Within r²SCAN, spinel Y2MgS4 (No. 227) is found to have an isochoric heat capacity (50 K) of 33.6 J/(mol K), an isochoric heat capacity (100 K) of 90.3 J/(mol K), an isochoric heat capacity (200 K) of 143.5 J/(mol K), an isochoric heat capacity (298 K) of 159.6 J/(mol K), an isochoric heat capacity (600 K) of 170.8 J/(mol K) and an isochoric heat capacity (1000 K) of 172.9 J/(mol K).
Nb6Mo5Ir (No. 71) was studied in r²SCAN, where its energy above hull equals 0.0 meV/atom, its cohesive energy equals 6.40 eV/atom, its states at Fermi level equals 0.53 per eV per atom, its unenhanced Sommerfeld coefficient equals 15.0 mJ/(mol K²), its density equals 10.27 g/cm³ and its formation energy with spin-orbit coupling equals -0.247 eV/atom.
Within r2SCAN+rVV10, glassy Si0.52Al0.48O1.28N0.32 (remark: a learned potential made the glass) is found to have a vibrational entropy at 300 K of 1.54 k_B per atom and a zero-point energy of 100 meV/atom.
Within PBEsol+DMFT, Ru4GeSi (No. 123) is found to have an electronic heat capacity coefficient γ of 22.110 mJ/(mol K²).
Within r²SCAN, NaCrPu2N4 (No. 63) is found to have an energy above hull of 79 meV/atom, a cohesive energy of 4.81 eV/atom, a states at Fermi level of 0.39 per eV per atom, an unenhanced Sommerfeld coefficient of 7.28 mJ/(mol K²), a density of 8.38 g/cm³ and a formation energy with spin-orbit coupling of -1.067 eV/atom.
Sc3Ni4Si4 (No. 71) was studied in r²SCAN, where its isochoric heat capacity (50 K) equals 32 J/(mol K), its isochoric heat capacity (100 K) equals 117 J/(mol K), its isochoric heat capacity (200 K) equals 209 J/(mol K), its isochoric heat capacity (298 K) equals 241 J/(mol K), its isochoric heat capacity (600 K) equals 265 J/(mol K) and its isochoric heat capacity (1000 K) equals 271 J/(mol K).
Within PBEsol+DMFT, ThCr2Si2-type SmCo2Si2(101) (film 3.6 angstroms in thickness) is found to have an electronic heat capacity coefficient γ of 11.690 mJ/(mol K²).
NbPtSe2Te2 (No. 164) was studied in PBEsol+DMFT, where its electronic heat capacity coefficient γ equals 8.430 mJ/(mol K²).
Mg3TiIr4 (No. 123) was studied in PBEsol+DMFT, where its electronic heat capacity coefficient γ equals 7.432 mJ/(mol K²).
PtPdTe4 (No. 14) was studied in PBEsol+DMFT, where its electronic heat capacity coefficient γ equals 4.158 mJ/(mol K²).
NiPt(001) (No. 141) (film 3.8 angstroms in thickness) was studied in PBEsol+DMFT, where its electronic heat capacity coefficient γ equals 25.96 mJ/(mol K²).
Within r²SCAN, ZnP3O9 (No. 9) is found to have an energy above hull of 98 meV/atom, a cohesive energy of 4.87 eV/atom, a states at Fermi level of 0.27 per eV per atom, an unenhanced Sommerfeld coefficient of 8.3 mJ/(mol K²) and a density of 3.10 g/cm³.
NiAs-type titanium monoantimonide (TiSb) (No. 194) was studied in r2SCAN, harmonic, at constant volume, where its harmonic heat capacity at 298 K by r2SCAN equals 47.0 J/(mol K).
Within r²SCAN, Y3Pd7Ge2 (No. 139) is found to have an energy above hull of 79 meV/atom, a cohesive energy of 4.91 eV/atom, a states at Fermi level of 0.51 per eV per atom, an unenhanced Sommerfeld coefficient of 14.5 mJ/(mol K²) and a density of 8.70 g/cm³.
MgMn5Se6 (No. 12) was studied in r²SCAN, where its isochoric heat capacity (50 K) equals 113 J/(mol K), its isochoric heat capacity (100 K) equals 221 J/(mol K), its isochoric heat capacity (200 K) equals 276 J/(mol K), its isochoric heat capacity (298 K) equals 288 J/(mol K), its isochoric heat capacity (600 K) equals 296 J/(mol K) and its isochoric heat capacity (1000 K) equals 299 J/(mol K).
Ag3PtBr6F2 (No. 12) was studied in r2SCAN+rVV10, where its energy above hull equals 53 meV/atom, its cohesive energy equals 2.79 eV/atom, its states at Fermi level equals 0.39 per eV per atom, its unenhanced Sommerfeld coefficient equals 11.0 mJ/(mol K²), its density equals 6.19 g/cm³ and its formation energy with spin-orbit coupling equals -0.594 eV/atom.
TlGdS2 (No. 166) was studied in r2SCAN+rVV10, where its isochoric heat capacity (50 K) equals 40.8 J/(mol K), its isochoric heat capacity (100 K) equals 69.2 J/(mol K), its isochoric heat capacity (200 K) equals 89.6 J/(mol K), its isochoric heat capacity (298 K) equals 94.8 J/(mol K), its isochoric heat capacity (600 K) equals 98.4 J/(mol K) and its isochoric heat capacity (1000 K) equals 99.2 J/(mol K).
Within r²SCAN, La4PdSn3 (Pmm2) is found to have an energy above hull of 91 meV/atom, a cohesive energy of 4.55 eV/atom, a states at Fermi level of 0.62 per eV per atom, an unenhanced Sommerfeld coefficient of 11.76 mJ/(mol K²), a density of 6.84 g/cm³ and a formation energy with spin-orbit coupling of -0.857 eV/atom.
Within r²SCAN, LaSc5Al4 (No. 123) is found to have an energy above hull of 48 meV/atom, a cohesive energy of 4.21 eV/atom, a states at Fermi level of 0.50 per eV per atom, an unenhanced Sommerfeld coefficient of 11.7 mJ/(mol K²) and a density of 3.65 g/cm³.
ScV3B8 (No. 191) was studied in r²SCAN, where its energy above hull equals 0.0 meV/atom, its cohesive energy equals 6.46 eV/atom, its states at Fermi level equals 0.29 per eV per atom, its unenhanced Sommerfeld coefficient equals 8.2 mJ/(mol K²) and its density equals 4.77 g/cm³.
Sr2Cu3Zn5 (No. 115) was studied in r²SCAN, where its energy above hull equals 68 meV/atom, its cohesive energy equals 2.41 eV/atom, its states at Fermi level equals 0.41 per eV per atom, its unenhanced Sommerfeld coefficient equals 9.6 mJ/(mol K²) and its density equals 6.05 g/cm³.
Zr2TiO4 (Fmmm) was studied in PBEsol+DMFT, where its electronic heat capacity coefficient γ equals 7.056 mJ/(mol K²).
Within r2SCAN+U, Cu6AmO8Cl (No. 225) is found to have an energy above hull of 0.0 meV/atom, a states at Fermi level of 0.15 per eV per atom, an unenhanced Sommerfeld coefficient of 5.8 mJ/(mol K²), a density of 6.57 g/cm³ and a formation energy with spin-orbit coupling of -1.268 eV/atom.
CaIn2Se4 (Cccm) was studied in r2SCAN+rVV10, where its isochoric heat capacity (50 K) equals 73.5 J/(mol K), its isochoric heat capacity (100 K) equals 128.1 J/(mol K), its isochoric heat capacity (200 K) equals 160.3 J/(mol K), its isochoric heat capacity (298 K) equals 168.0 J/(mol K), its isochoric heat capacity (600 K) equals 172.9 J/(mol K) and its isochoric heat capacity (1000 K) equals 174.3 J/(mol K).